Computed values

r²SCAN with spin–orbit coupling run on inverse perovskite rubidium auride oxide (remark: The undoped crystal's own electrons and holes change the coefficient by 10 μV/K or more up to 10¹⁹ per cm³ at 300 K, up to 10²⁰ at 600 K and up to 10²¹ at 900 K, and the second set's often at heavier doping and lower temperature too. Those values, of which some even have their sign reversed, hang on the gap, and on giving electrons and holes the same relaxation time. r2SCAN usually makes a gap too narrow. HSE06 gives these bands a gap of 0.94 eV) finished: 300 K intrinsic carrier concentration = 1.7e+18 per cm³, 600 K intrinsic carrier concentration = 3.3e+19 per cm³, 900 K intrinsic carrier concentration = 1.1e+20 per cm³
r²SCAN with spin–orbit coupling run on Nb3Sb2Te5 (I-43m) (remark: The undoped crystal's own electrons and holes change the coefficient by 10 μV/K or more up to 10¹⁹ per cm³ at 900 K, and the second set's often at heavier doping and lower temperature too. Those values hang on the gap, and on giving electrons and holes the same relaxation time. r2SCAN usually makes a gap too narrow. HSE06 gives these bands a gap of 1.17 eV) finished: 600 K intrinsic carrier concentration = 2.4e+16 per cm³, 900 K intrinsic carrier concentration = 1.2e+18 per cm³
HSE06 with spin–orbit coupling run on CuSnAsS4 (Imma, orthorhombic) finished: 600 K intrinsic carrier concentration = 1.2e+17 per cm³, 900 K intrinsic carrier concentration = 2.1e+18 per cm³
r²SCAN with spin–orbit coupling run on CdIn4As4Se (R3m, rhombohedral) (remark: The undoped crystal's own electrons and holes change the coefficient by 10 μV/K or more up to 10¹⁸ per cm³ at 300 K, up to 10¹⁹ at 600 K and up to 10²⁰ at 900 K, and the second set's often at heavier doping and lower temperature too. Those values, of which some even have their sign reversed, hang on the gap, and on giving electrons and holes the same relaxation time. r2SCAN usually makes a gap too narrow. HSE06 gives these bands a gap of 0.35 eV) finished: 300 K intrinsic carrier concentration = 1.6e+17 per cm³, 600 K intrinsic carrier concentration = 1.1e+18 per cm³, 900 K intrinsic carrier concentration = 3.3e+18 per cm³
r²SCAN with spin–orbit coupling run on cuprous azide (I41/amd, tetragonal) (remark: The undoped crystal's own electrons and holes change the coefficient by 10 μV/K or more up to 10¹⁸ per cm³ at 900 K, and the second set's often at heavier doping and lower temperature too. Those values hang on the gap, and on giving electrons and holes the same relaxation time. r2SCAN usually makes a gap too narrow. HSE06 gives these bands a gap of 2.03 eV) finished: 600 K intrinsic carrier concentration = 2.7e+15 per cm³, 900 K intrinsic carrier concentration = 2.5e+17 per cm³
r²SCAN with spin–orbit coupling run on MgAl2Se4 (R-3m, rhombohedral) finished: 900 K intrinsic carrier concentration = 2e+15 per cm³
HSE06 with spin–orbit coupling run on Ru2ZrSi (Fm-3m, cubic) finished: 600 K intrinsic carrier concentration = 1.9e+16 per cm³, 900 K intrinsic carrier concentration = 6.4e+17 per cm³
r²SCAN with spin–orbit coupling run on Bi4In2S9 (P-3c1, trigonal) (remark: The undoped crystal's own electrons and holes change the coefficient by 10 μV/K or more up to 10¹⁸ per cm³ at 600 K and up to 10¹⁹ at 900 K, and the second set's often at heavier doping and lower temperature too. Those values hang on the gap, and on giving electrons and holes the same relaxation time. r2SCAN usually makes a gap too narrow. HSE06 gives these bands a gap of 0.86 eV) finished: 300 K intrinsic carrier concentration = 6.3e+13 per cm³, 600 K intrinsic carrier concentration = 8.3e+16 per cm³, 900 K intrinsic carrier concentration = 1.4e+18 per cm³
HSE06 with spin–orbit coupling run on MgCd4Te5 (I-4m2, tetragonal) finished: 900 K intrinsic carrier concentration = 1.1e+15 per cm³
HSE06 with spin–orbit coupling run on dibismuth tritelluride (P-3m1, trigonal) finished: 300 K intrinsic carrier concentration = 1.2e+18 per cm³, 600 K intrinsic carrier concentration = 1e+19 per cm³, 900 K intrinsic carrier concentration = 2.8e+19 per cm³
r²SCAN with spin–orbit coupling run on C8H7CuO2S (Pc, monoclinic) finished: 600 K intrinsic carrier concentration = 3.4e+14 per cm³, 900 K intrinsic carrier concentration = 4.5e+16 per cm³
HSE06 with spin–orbit coupling run on Bi5CuS8 (C2) finished: 300 K intrinsic carrier concentration = 2.2e+16 per cm³, 600 K intrinsic carrier concentration = 1.7e+18 per cm³, 900 K intrinsic carrier concentration = 9.7e+18 per cm³